First-principles data

Within CHGNet 0.3.0 (machine-learned potential), BN (F$\bar{4}$3m, cubic) is found to have a volume of the unit cell (8 atoms) of 47.53 Å³ and a volume per atom of 5.941 Å³. Within GGA-PBEsol, beta-Zn$_2$V$_2$O$_7$ is found to have a volume of the unit cell of 264.5 Å³, a number of formula units Z of 2 and a volume per atom of 12.02 Å³. Al$_5$AsSb$_4$ (I$\bar{4}$, tetragonal) was studied in SevenNet-0+D3(BJ) (machine-learned potential), where its volume of the unit cell (20 atoms) equals 552.8 Å³. SrCaPbTiO$_6$ (I$\bar{4}$, tetragonal) was studied in r²SCAN, where its volume of the unit cell equals 257.2 Å³, its number of formula units Z equals 2 and its volume per atom equals 12.86 Å³. Within r²SCAN, KErS$_2$ (R$\bar{3}$m, rhombohedral) is found to have a volume of the unit cell (hexagonal axes) of 303.1 Å³ and a number of atoms in the cell of 12. TaCo2NiSi5 (P3m1) was studied in PET-OMat-S (machine-learned potential), where its volume of the unit cell (9 atoms) equals 123.2 Å³. Within r²SCAN+rVV10, Pb3MgS4 (I4/mmm) is found to have a volume of the unit cell (Z = 2) of 389.6 Å³. Al$_3$As$_2$Sb (I$\bar{4}$m2, tetragonal) was studied in GGA-PBE, where its volume of the unit cell (Z = 2) equals 307.1 Å³.